DFT results

HSE06+D3 run on ilmenite NaSbO3 (R-3) finished: magnetic moment per atom = 0.00 μ_B/atom
DFT (PBEsol) run on CoPdAu6 (Fm-3m) finished: magnetic moment per atom = 0.00 μ_B/atom
DFT (r2SCAN) run on Fe2CrSe4 (P-1) finished: magnetic moment per atom = 0.00 μ_B/atom
DFT (r2SCAN) run on BaSnRuO6 (P-31c) finished: magnetic moment per atom = 0.00 μ_B/atom
BEEF-vdW run on TiTaV2O6 (R3) finished: magnetic moment per atom = 0.48 μ_B/atom
hybrid DFT (HSE06) run on CoAu2AgIn (P3m1), (11-20) surface, 6.5 Å film finished: magnetic moment per atom = 0.42 μ_B/atom
DFT (r2SCAN) run on Pd12Au3Ge (P4/mmm) finished: magnetic moment per atom = 0.03 μ_B/atom
HSE06+D3 run on CuAlTeS (Cc) finished: magnetic moment per atom = 0.00 μ_B/atom
DFT (r2SCAN) run on MgGeIrO6 (P-31c) finished: magnetic moment per atom = 0.00 μ_B/atom
vdW-DF-cx run on Fe3CoNi12 (P4/mmm) finished: magnetic moment per atom = 1.11 μ_B/atom
r2SCAN+rVV10 run on ZnGa(CN2)N (P3m1) finished: magnetic moment per atom = 0.00 μ_B/atom
DFT (r2SCAN) run on Ti2CoRh (P4/mmm) finished: magnetic moment per atom = 0.40 μ_B/atom
DFT (r2SCAN) run on pyrite-type RuS2 (Pa-3) finished: magnetic moment per atom = 0.00 μ_B/atom
DFT (r2SCAN) run on Rb4BaPu3O12 (Im-3m) finished: magnetic moment per atom = 0.30 μ_B/atom
r2SCAN+rVV10 run on PtSeO5 (P-1) finished: magnetic moment per atom = 0.00 μ_B/atom
optPBE-vdW run on PuOsB4 (Cmmm), (010) surface, 9.4 Å film (remark: not the ground state) finished: magnetic moment per atom = 0.70 μ_B/atom